With r²SCAN+rVV10, we obtain for rhombohedral Al2CaGe2As2 [R-3m, #166] a net spin moment of 0.0 μB/atom. With r2SCAN, we obtain for cubic BeNi4Si7 [P-43m, #215] a net spin moment of 0.0 μB/atom.